Calculations on In4NP2As (Pm) with r2SCAN+rVV10 yield a cell volume V of 185.4 Å³, a number of atoms in the cell of 8 and a volume per atom of 23.17 Å³. With PBE, we obtain for Sr2Pb3 (P4/mbm) a cell volume V (Z = 2) of 357.2 Å³. Calculations on Y2BiAlO6 (Fm-3m) with PBE yield a cell volume V (Z = 4) of 540.2 Å³. With r2SCAN+rVV10, we obtain for Sr2Rh3PtBi4 (P-4m2) a cell volume V (Z = 1) of 241.5 Å³. With r²SCAN, we obtain for NaWSi2 (P21/m) a cell volume V (80 atoms) of 1602 Å³. With r2SCAN+D3(BJ), we obtain for VNIBr3 (P-1) (remark: doubtful: it relaxed to a cell whose proportions differ from the given one's by over 8%) a cell volume V of 348.9 Å³ and a number of atoms in the cell of 12. With MACE-MPA-0 (machine-learned potential), we obtain for Ni2Al5 (I4/mmm) a cell volume V (14 atoms) of 195.3 Å³ and a volume per atom of 13.95 Å³. Calculations on W2CoZn2O8 (C2/c) with PBE+U yield a cell volume V (52 atoms) of 612.6 Å³. With PET-MAD-S 1.6 (machine-learned potential), we obtain for SrNiO3 (P63mc) a cell volume V (10 atoms) of 119.9 Å³. With HSEsol, we obtain for AgCuAl (Fmmm) a cell volume V of 365.4 Å³ and a number of atoms in the cell of 24. With r²SCAN, we obtain for calcium magnesium silicide (Pnma) a cell volume V (Z = 4) of 272.4 Å³. Calculations on HInO2 (R3m) with PBEsol+D3(BJ) (remark: doubtful) yield a cell volume V (hexagonal axes) of 130.4 Å³, a number of formula units Z of 3 and a volume per atom of 10.87 Å³. With PET-OMAD-S (machine-learned potential), we obtain for fluorite cadmium fluoride a cell volume V of 156.6 Å³, a number of formula units Z of 4 and a volume per atom of 13.05 Å³. With r²SCAN, we obtain for Rh2AlB2 (Cmmm) a cell volume V (Z = 2) of 106.3 Å³ and a volume per atom of 10.63 Å³. With PET-MAD-S 1.6 (machine-learned potential), we obtain for tungsten digermanide (I4/mmm) a cell volume V (Z = 2) of 90.12 Å³. With optB86b-vdW, we obtain for Ca3Ag2Ga (P4/mmm) a cell volume V of 146.0 Å³ and a number of atoms in the cell of 6. Calculations on MgPt2Al (Fm-3m) with r²SCAN yield a cell volume V (Z = 4) of 237.1 Å³. With PET-MAD-S 1.6 (machine-learned potential), we obtain for Hg3SeTe2 (P3m1) a cell volume V of 201.7 Å³, a number of formula units Z of 1 and a volume per atom of 33.62 Å³. Calculations on SrTiO3 (P4mm) with PBE yield a cell volume V of 61.79 Å³, a number of formula units Z of 1 and a volume per atom of 12.36 Å³. Calculations on SrCoF6 (R-3) with r²SCAN yield a cell volume V (hexagonal axes, 24 atoms) of 284.6 Å³ and a volume per atom of 11.86 Å³. Calculations on Ba3In2As4 (C2/m) with PBEsol yield a cell volume V of 546.3 Å³, a number of formula units Z of 2 and a volume per atom of 30.35 Å³. Calculations on potassium carbide (I41/acd) with HSE06 yield a cell volume V of 845.4 Å³ and a number of atoms in the cell of 32. With PBEsol, we obtain for ScCoAl2 (P4/mmm) a cell volume V (Z = 1) of 59.95 Å³. Calculations on LaBiOSe2 (R-3m) with r2SCAN+rVV10 yield a cell volume V (hexagonal axes, 30 atoms) of 747.3 Å³. Calculations on chalcopyrite AgInSe2 (I-42d) with HSE06+D3 yield a cell volume V (Z = 4) of 430.9 Å³ and a volume per atom of 26.93 Å³. With r²SCAN, we obtain for CaCuVO4F (C2/c) a cell volume V of 399.7 Å³, a number of atoms in the cell of 32 and a volume per atom of 12.49 Å³. With PBE, we obtain for 6H-zinc sulfide (P63mc) a cell volume V (Z = 6) of 242.0 Å³. With r²SCAN, we obtain for Ga5AlP5As (P1) a cell volume V (12 atoms) of 251.1 Å³. Calculations on wurtzite zinc oxide with r²SCAN yield a cell volume V of 47.56 Å³ and a number of atoms in the cell of 4. Calculations on pyrochlore lead pyrotantalate (Fd-3m) with AM05 yield a cell volume V (Z = 8) of 1223 Å³ and a volume per atom of 13.90 Å³. With PBEsol, we obtain for SnHgS2 (P-1) a cell volume V (8 atoms) of 185.3 Å³ and a volume per atom of 23.17 Å³. Calculations on YPt2Al2 (I4/mmm) with r²SCAN yield a cell volume V of 184.5 Å³ and a number of atoms in the cell of 10.